First-principles data

DFT-r2SCAN run on ScFe4Al8 (space group I4/mmm), (101) surface, ending in Al over Fe2Al2 finished: work function = 4.3 eV
r2SCAN+rVV10 run on KTlTeSe₄ (space group Cm) finished: volume = 29 Å³/atom
DFT-r2SCAN run on TaNb2Mo (space group F-43m) finished: absorption of a small sphere in water (400 to 700 nm) = 12 μm²/μm³, absorption of a small sphere in water (700 to 1350 nm) = 4.4 μm²/μm³
r2SCAN+rVV10 shifted to the HSE06 gap run on BaSe (space group R3m) finished: refractive index at long wavelengths = 2.20, electronic permittivity = 4.83, refractive index at 589 nm = 2.32, birefringence at long wavelengths = 0.067, birefringence at 589 nm = 0.091, Abbe number = 12 [measured: BaSe (Fm-3m): refractive index = 2.26 (at 589 nm); BaSe (rock-salt, Fm-3m): electronic permittivity = 4.97]
DFT-r2SCAN run on SrPtAu2In (space group Imm2) finished: states at Fermi level with spin-orbit coupling = 0.41 per eV per atom
DFT-r2SCAN run on Li₄TeO₅ (space group P1̄), (1̄21) face, outermost layer 0.5 O (out of Li₄TeO₅), subsurface Li₄TeO₄.₅ (out of Li₄TeO₅) and Li₄TeO₅ finished: surface energy = 0.9 J/m2
r2SCAN+rVV10 run on BSe (space group R3m) finished: shear modulus = 40 GPa, Young's modulus = 95 GPa
r2SCAN+rVV10 run on La₃SnO (space group C2/m) (remark: metallic, and in good metals electrons carry most of the heat) finished: bulk over shear modulus = 2.45, longitudinal sound speed = 3.75 km/s, transverse sound speed = 1.93 km/s, mean sound speed = 2.16 km/s, Debye temperature = 209 K, minimum lattice thermal conductivity = 0.45 W/(m K)
DFT-r2SCAN run on Tm₃Mg₂Al₂ (space group Cmmm) finished: volume = 24 Å³/atom
r2SCAN+rVV10 with HSE06 band edges run on BiPS4 (space group Ibca), F on S's site, site 16f at 0.1 0.11 0.5, in the growth that favours it most finished: formation energy with Fermi level in mid gap = -0.04 eV
DFT-r2SCAN run on VAlB₄ (space group P6/mmm) finished: unscreened plasma energy of free electrons = 4.21 eV, sunlight absorbed by an opaque piece = 44 %, daylight through a 10 nm film = 21 %, mean interband ε2 from 800 to 2500 nm = 32
r2SCAN+D3(BJ) run on Hf4ZrSSe9 (space group Cm) finished: formation energy = -1.6 eV/atom
r2SCAN+rVV10 run on Sn₁₅ReTe₁₆ (space group R3m) finished: shear modulus = 17 GPa, Young's modulus = 44 GPa
DFT-r2SCAN run on Y₄NiMn₃O₁₂ (space group P1̄) finished: density = 5.82 g/cm³, energy above competing phases = 6 meV/atom, cohesive energy = 6.19 eV/atom
r2SCAN+rVV10 run on Tl3SbS4 (space group P-1) finished: largest Pockels coefficient = 0.00 pm/V, largest n3r = 0.00 pm/V, largest n3r over the permittivity along the field = 0.00 pm/V
r2SCAN + SOC run on LaNiRuP₂ (space group I4̄m2) finished: magnetic anisotropy energy = -0.077 meV per magnetic atom, spin magnetisation = 0.08 T
DFT-r2SCAN run on K₂Zn(H₂P₂O₇)₂·2H₂O (space group P1̄) finished: elastic constant (C45) = 0.2 GPa, elastic constant (C46) = 0.4 GPa, elastic constant (C56) = 1.5 GPa
r2SCAN+rVV10 run on rhombohedral RbHoSe₂(0001) on a tetragonal HfO₂(001) substrate, lattice match 2 finished: work of separation = 0.249 J/m², shortest distance across = 3.12 Å, interface dipole = -1.85 eV
r2SCAN+rVV10 run on KCuThSe₂S (space group Cmcm) finished: electrons per atom (filled shells, K 3p) = 6.0, band centre from the valence band top (filled shells, K 3p) = -13.37 eV, electrons per atom (filled shells, Cu 3d) = 9.7, band centre from the valence band top (filled shells, Cu 3d) = -1.54 eV, electrons per atom (filled shells, Th 6d) = 2.4, electrons per atom (filled shells, Th 5f) = 0.7
DFT-r2SCAN run on Mg₂Rh₃Sb (space group P3̄m1) finished: quadrupole coupling size (Sb) = 8.10 MHz, highest NQR line (Sb) = 2.43 MHz
EAM (force field) run on Co₇Ag (space group Fm3̄m) finished: lowest optical phonon at the zone centre (negative if imaginary) = 95.60 cm⁻¹
r2SCAN+rVV10 run on Na₂Pb₂US₆ (space group C2/m) finished: electron density of states mass = 33 m_e, effective density of conduction states at 300 K = 4.8e+21 per cm³, distance to the next conduction band = 0.21 eV, hole mass = 0.88 m_e, hole density of states mass = 2.1 m_e, effective density of valence states at 300 K = 7.5e+19 per cm³
DFT-r2SCAN run on Ir₂PtZn₆ (space group P6/mmm) finished: permittivity at 633 nm (ε1) = -6.7, permittivity at 633 nm (ε2) = 12
r2SCAN+U run on CoInF5 (space group C2/c) finished: energy above hull = 32 meV/atom, density = 4.68 g/cm³